Computed values

Q: What does HSE06 hybrid DFT give for monoclinic Cd4GeS6 (space group Cc)?
A: The volume of the unit cell is 1062 Å³, the number of atoms in the cell is 44 and the volume per atom is 24.14 Å³.

Task: estimate the DFT (PBEsol) result for trigonal Zr10Pb7 (space group P-31m).
Answer: volume of the unit cell (17 atoms) 388.9 Å³ and volume per atom 22.88 Å³

Q: What does r2SCAN meta-GGA give for monoclinic TlAs (space group P21/m)?
A: The conventional cell volume (Z = 2) is 115.4 Å³ and the volume per atom is 28.85 Å³.

Task: estimate the r2SCAN+rVV10 result for IrCu3Ag2 (space group P-3m1).
Answer: conventional cell volume 82.54 Å³ and number of atoms in the cell 6

Task: estimate the r2SCAN meta-GGA result for monoclinic Ni2PtCu2Zn2 (space group C2/m).
Answer: volume of the unit cell (Z = 2) 171.2 Å³

Q: What does PET-OMat-S (machine-learned potential) give for triclinic Ag2Zn2In2TeSe5 (space group P1)?
A: The unit cell volume is 337.3 Å³ and the number of formula units Z is 1.

Task: estimate the DFT (PBEsol) result for hexagonal BaTiO3 (space group P63/mmc).
Answer: cell volume (Z = 2) 144.0 Å³ and volume per atom 14.40 Å³

Q: What does LAK give for VAlB4 (space group Pmmm)?
A: The volume of the unit cell is 48.31 Å³ and the number of atoms in the cell is 6.

Task: estimate the r2SCAN meta-GGA result for tetragonal CsCuMgS2 (space group I-4m2).
Answer: unit cell volume (10 atoms) 237.1 Å³

Task: estimate the DFT-LDA result for Y3Ga (space group P4/mmm).
Answer: unit cell volume (4 atoms) 102.5 Å³

Q: What does r2SCAN meta-GGA give for triclinic Na6Si2O7 (space group P1)?
A: The conventional cell volume (Z = 1) is 205.3 Å³.

Q: What does r2SCAN+rVV10 give for Be5Se4I2 (space group P-4m2)?
A: The cell volume V is 227.3 Å³ and the number of formula units Z is 1.

Q: What does HISS give for Rb2MgGeTe4 (space group I-42m)?
A: The unit cell volume (Z = 2) is 570.7 Å³ and the volume per atom is 35.67 Å³.

Q: What does r2SCAN meta-GGA give for cubic Na (space group Im-3m)?
A: The conventional cell volume (2 atoms) is 75.34 Å³.

Q: What does DFT (PBE) give for hexagonal Ni6CSn2 (space group P-62m)?
A: The volume of the unit cell is 113.0 Å³, the number of formula units Z is 1 and the volume per atom is 12.55 Å³.

Q: What does DFT (PBEsol) give for rhombohedral PdZnF6 (space group R-3)?
A: The cell volume V (hexagonal axes) is 294.2 Å³, the number of formula units Z is 3 and the volume per atom is 12.26 Å³.

Task: estimate the PET-OMat-S (machine-learned potential) result for tetragonal Li2HfCoP2 (space group P-4m2).
Answer: conventional cell volume (Z = 1) 96.69 Å³ and volume per atom 16.11 Å³

Task: estimate the MACE-MPA-0 (machine-learned potential) result for tetragonal VWGe4 (space group P4/mmm).
Answer: unit cell volume (6 atoms) 90.91 Å³

Task: estimate the r2SCAN meta-GGA result for tetragonal KNaAl4Ge2 (space group P4/nmm).
Answer: conventional cell volume 348.6 Å³ and number of formula units Z 2

Q: What does DFT (PBE) give for trigonal MgPt7Ag (space group P312)?
A: The unit cell volume (Z = 1) is 142.0 Å³.

Task: estimate the DFT (PBEsol) result for Fe9Mo3Co2 (space group Amm2).
Answer: cell volume V (28 atoms) 329.4 Å³

Q: What does r2SCAN meta-GGA give for cubic Zr6PbBi (space group Pm-3)?
A: The cell volume V is 184.1 Å³ and the number of formula units Z is 1.

Q: What does r2SCAN+U+rVV10 give for trigonal Tl6MnI8 (space group P-31m)?
A: The cell volume is 593.9 Å³, the number of atoms in the cell is 15 and the volume per atom is 39.59 Å³.

Task: estimate the r2SCAN meta-GGA result for orthorhombic Zr3Ge2AsSeS2 (space group Pmmn).
Answer: unit cell volume (Z = 2) 332.6 Å³ and volume per atom 18.48 Å³